crystal  symmetry  measured  functional  remark  E<sub>f</sub> [eV/atom]
SbCNS<sub>3</sub>F<sub>6</sub>  P-1, No. 2  -  r2SCAN+rVV10  -  -1.39
C<sub>4</sub>HAs<sub>5</sub>  P2<sub>1</sub>/c, No. 14  -  HSE06+D3(BJ)  doubtful: it includes the strain energy of another functional's geometry  0.54
La2Rh4FeSb3  P-4m2  -  HSE06  -  -1.00
ZrGe  Fm-3m  -  SCAN  -  -0.85
rock-salt HfN  Fm-3m  formation enthalpy = -88.2 kcal/mol (B1, 298 K)  optB88-vdW  -  -1.90
Pd<sub>6</sub>Ge<sub>2</sub>As  P-62m, No. 189  -  r2SCAN+rVV10  -  -0.50
Ti<sub>6</sub>SiN<sub>4</sub>  Cmcm, No. 63  -  r2SCAN  -  -1.62
YGaV<sub>2</sub>O<sub>8</sub>  I-4, No. 82  -  r2SCAN+D3(BJ)-ATM  -  -2.68
BaAu<sub>2</sub>Ga<sub>2</sub>  I4/mmm, No. 139  -  WC  doubtful: it includes the strain energy of another functional's geometry  -0.60
CoFe<sub>7</sub>  Fm-3m, No. 225  -  MS1  doubtful: the run may have ended in a false, metastable or unconverged electronic or spin state  0.01
YScRh  P-62m, No. 189  -  r2SCAN  -  -0.68
Ce4Mg7Ge6  C2/m  -  r2SCAN  -  -0.62
Ag₅AuTe₆  P1̄  -  r2SCAN+rVV10  -  -0.03
Fe2Ge3  P-4c2  -  revPBE  -  -0.07
Zn<sub>2</sub>OSe  P4<sub>1</sub>2<sub>1</sub>2, No. 92  -  r2SCAN+rVV10  -  -1.12
post-perovskite magnesium metasilicate  -  MgSiO3 (orthoenstatite, Pbca): formation enthalpy = -1546 kJ/mol (298 K)  r2SCAN  -  -2.87
alpha-lithium metaborate  -  formation enthalpy = -1032.2 kJ/mol (298.15 K)  MS2  -  -2.42
In  Im-3m  -  r2SCAN  -  0.02
Sr<sub>4</sub>ZnAu  P4/mmm, No. 123  -  r2SCAN-L  doubtful: it includes the strain energy of another functional's geometry  -0.25
Hg<sub>2</sub>P<sub>3</sub>Br  Pbcn, No. 60  -  r2SCAN  -  -0.23
Cu<sub>3</sub>V<sub>2</sub>O<sub>8</sub> (copper(II) orthovanadate)  P2<sub>1</sub>/c, No. 14  -  r2SCAN  -  -1.71
red-phase sodium cobalt phosphate  P2<sub>1</sub>/c, No. 14  -  r2SCAN+U  -  -2.23
Ni<sub>3</sub>Cu<sub>4</sub>  I4/mmm, No. 139  -  r2SCAN  -  0.03
Sn<sub>3</sub>PbS<sub>2</sub>Se<sub>2</sub>  C2/m, No. 12  -  r2SCAN  -  -0.47